Simulation summary

DFT (r2SCAN) predicts that monoclinic Al7Pt4La3 (C2/m, No. 12) has a number of 3p electrons per aluminum atom in filled states of 2.1 and a normalized first moment of the occupied Al 3p projected density of states about E_F of -3.27 eV.
r2SCAN with HSE06 band edges gives strontium substituting for rubidium in orthorhombic RbOH·H2O (Cmc2_1, No. 36) a (+/0) CTL below the CBM of 0.15 eV.
r2SCAN+SOC predicts that C13H16O5 (C2) has an energy separation of the spin-split valence bands of 0.00 meV and a CB spin splitting of 0.00 meV.
DFT (r2SCAN) predicts that orthorhombic AlPd3Ba3 (Cmcm, No. 63) has an ε_2^inter(3 eV) of 7.8 and an ε_2^inter(5 eV) of 3.9.
DFT (r2SCAN) gives VCr3Pt12 (P4/mmm) a ρλ figure of merit along the worst transport axis of 11.9 ×10⁻¹⁶ Ω m² and a current spin polarisation P of 14 %.
r2SCAN shifted to the HSE06 gap predicts that trigonal PuTmBaO6 (P-31c, No. 163) has a refractive index extrapolated to infinite wavelength of 2.03, an optical permittivity ε_opt of 4.13, a refractive index at 589 nm of 2.12, a birefringence Δn at long wavelengths of 0.133, a Δn at 589 nm of 0.155 and an Abbe number (ν_d) of 14.
DFT (r2SCAN) predicts that tetragonal Pb3Y6O2 (I4/mmm, No. 139) has a mass per unit volume of 7.234 g/cc, a mean nearest-neighbor separation of 2.581 angstrom, an a-axis length of 4.657 angstrom, a lattice constant c of 25.13 angstrom and an average distance from the Y site to its first coordination shell of 2.361 angstrom.
DFT (r2SCAN) gives orthorhombic AlScY2 (Imm2, No. 44) an Y 4d partial density of states at the Fermi level per eV per Y atom of 1.03, a Sc 3d partial density of states at the Fermi level per eV per Sc atom of 0.99 and an Al 3p partial density of states at the Fermi level per eV per Al atom of 0.36.
DFT (r2SCAN) predicts that Sr7CaRh2O12 (R32) has a vibrational free energy at 50 K of 52 meV per atom, a vibrational free energy at 100 K of 50 meV per atom, a vibrational free energy at 200 K of 39 meV per atom, a vibrational free energy at 298 K of 19 meV per atom, a vibrational free energy at 600 K of -82 meV per atom and a vibrational free energy at 1000 K of -272 meV per atom.
r2SCAN+rVV10 gives a film of tetragonal CaMoO4(001) on TiO2(112) (I4_1/amd) a work of separation (WoS) of 1.45 J/m2, a minimum distance across the interface d_min of 2.16 angstrom and an interface dipole barrier of -1.01 eV.
DD-RSH-CAM predicts that indium substituting for carbon in orthorhombic Si2CN4 (Aea2, No. 41) (remark: further charges may be stable) has a zero-phonon energy for electron capture at a centre of charge 0 of 4.39 eV, a mean phonon energy ħω for electron capture at q = 0 of 82 meV and an emission peak energy for radiative electron capture in charge state 0 of 3.39 eV.
DFT (r2SCAN) gives tetragonal AlInCu2Se4 (I-4, No. 82) (remark: signs depend on the cell's orientation) an e14 coefficient of -0.10 C/m2, an e15 coefficient of 0.02 C/m2, an e31 coefficient of 0.00 C/m2 and an e36 coefficient of -0.13 C/m2.